Simulation summary

With r2SCAN + SOC, we obtain for Au<sub>2</sub>B<sub>2</sub>SeS<sub>3</sub> in #5 a thermopower of the undoped material at 900 K assuming DOS-proportional scattering of -757 uV/K.
With r²SCAN, we obtain for the W–Y complex (W<sub>Hf</sub>–Y<sub>Hf</sub>) in HZO in #7 (ordered alloy structure) (remark: some electrons of W_Hf–Y_Hf(-4) may be the host's own) a transition level (2-/4-) above E<sub>v</sub> of 4.19 eV.